Calculated properties

Formula; Symmetry; Case; Theory; Result
MoIr5; Cmmm, No. 65; pressure: 4 GPa; PET-OMat-S (machine-learned potential); minimum optical phonon frequency ω_min at the Γ point (imaginary modes negative) 103.3 cm⁻¹
Al5Ge3; P1, No. 1; -; MACE-MPA-0 (machine-learned potential); minimum optical phonon frequency ω_min at the Γ point (imaginary modes negative) 54.28 cm⁻¹
GeSi5C6; P3m1; -; GGA-PBEsol; "minimum optical phonon frequency ω_min at the Γ point (imaginary modes negative) 118.8 cm⁻¹; isotropic average of the lattice thermal conductivity tensor at room temperature 212.3 W m-1 K-1; lattice thermal conductivity perpendicular to the c axis at room temperature 265.3 W m-1 K-1; isotopically pure lattice thermal conductivity κ_pure at room temperature, averaged over x, y and z 268.6 W m-1 K-1"
YZnAsO; R-3m, No. 166; -; GGA-PBEsol; minimum optical phonon frequency ω_min at the Γ point (imaginary modes negative) 65.14 cm⁻¹
CaMn2O8; P-3m1, No. 164; -; LDA+U; minimum optical phonon frequency ω_min at the Γ point (imaginary modes negative) 61.15 cm⁻¹
SnPb2CGe2; I-4m2, No. 119; +5.4% [001]/[110] shear strain; WC; minimum optical phonon frequency ω_min at the Γ point (imaginary modes negative) 34.53 cm⁻¹
LaCuAl2Ga; I4mm, No. 107; -1.5% isotropic strain within the (001) plane; GGA-PBEsol; minimum optical phonon frequency ω_min at the Γ point (imaginary modes negative) 112.2 cm⁻¹
Ca6Ge2O; Fm-3m; -; SG4; minimum optical phonon frequency ω_min at the Γ point (imaginary modes negative) -69.69 cm⁻¹